W-Mn-Ir compound WMnIr$_{6}$ (P4/mmm, No. 123) by r²SCAN → W magnetic moment 0.11 Bohr magnetons, Mn magnetic moment 3.71 Bohr magnetons
cesium zinc vanadium sulfide (Cs$_{2}$ZnVS$_{4}$) (Fddd, No. 70) by r2SCAN+rVV10 → splitting between the top valence band and the next same-spin band 0.01 eV
GaAl3Sb4 (P-43m) by r2SCAN with spin–orbit coupling (remark: The undoped crystal's own electrons and holes change the coefficient by 10 μV/K or more up to 10¹⁸ per cm³ at 900 K, and the second set's often at heavier doping and lower temperature too. Those values hang on the gap, and on giving electrons and holes the same relaxation time. r2SCAN usually makes a gap too narrow. HSE06 gives these bands a gap of 0.90 eV) → intrinsic Seebeck coefficient at room temperature -435 μV/K, intrinsic Seebeck coefficient at 600 K -206 μV/K, intrinsic Seebeck coefficient at 900 K -126 μV/K
Ac1 F1 S1 (P4/nmm, No. 129), F$_{\mathrm{i}}$, growth conditions most conducive to defect formation by r2SCAN with HSE06 band edges → ΔH$_{f}$ (E$_{F}$ = E$_{VBM}$ + E$_{g}$/2) 1.97 eV